Calculated properties

When Ba2Ta2TeO10 (Pbca) is calculated with DFT-r2SCAN, the rms displacement along one axis at 0 K (Ba) is 0.039 Å, the rms displacement along one axis at 0 K (Ta) is 0.028 Å, the rms displacement along one axis at 0 K (Te) is 0.029 Å and the rms displacement along one axis at 0 K (O) is 0.057 Å.
When copper cobalt gallium oxide (CuCoGaO4) (Imma, orthorhombic) is calculated with r2SCAN+U, the rms displacement along one axis at 0 K (Cu) is 0.035 Å, the rms displacement along one axis at 0 K (Co) is 0.039 Å, the rms displacement along one axis at 0 K (Ga) is 0.036 Å and the rms displacement along one axis at 0 K (O) is 0.051 Å.
When CdSe (cadmium selenide) (P63/m, hexagonal) is calculated with r2SCAN+rVV10, the rms displacement along one axis at 0 K (Cd) is 0.052 Å and the rms displacement along one axis at 0 K (Se) is 0.051 Å.
We ran r2SCAN+rVV10 on Sr2ZnAsP (Cmc21, orthorhombic) and found that its rms displacement along one axis at 0 K (Sr) is 0.044 Å, its rms displacement along one axis at 0 K (Zn) is 0.052 Å, its rms displacement along one axis at 0 K (As) is 0.043 Å and its rms displacement along one axis at 0 K (P) is 0.053 Å.
We ran DFT-r2SCAN on Na3NpO4(OH)2·2H2O (P21/c, monoclinic) and found that its rms displacement along one axis at 0 K (Na) is 0.072 Å, its rms displacement along one axis at 0 K (Np) is 0.031 Å, its rms displacement along one axis at 0 K (O) is 0.071 Å and its rms displacement along one axis at 0 K (H) is 0.131 Å.
We ran DFT-r2SCAN on potassium silver neptunium sulfide (KAgNpS3) (Cmcm, orthorhombic) and found that its rms displacement along one axis at 0 K (K) is 0.073 Å, its rms displacement along one axis at 0 K (Ag) is 0.046 Å, its rms displacement along one axis at 0 K (Np) is 0.031 Å and its rms displacement along one axis at 0 K (S) is 0.053 Å.
When cadmium beryllium telluride (CdBe4Te5) (I-4m2, tetragonal) is calculated with r2SCAN+rVV10, the rms displacement along one axis at 0 K (Cd) is 0.045 Å, the rms displacement along one axis at 0 K (Be) is 0.071 Å and the rms displacement along one axis at 0 K (Te) is 0.038 Å.
When TiGeSi (C2/c, monoclinic) is calculated with DFT-r2SCAN, the rms displacement along one axis at 0 K (Ti) is 0.039 Å, the rms displacement along one axis at 0 K (Ge) is 0.039 Å and the rms displacement along one axis at 0 K (Si) is 0.050 Å.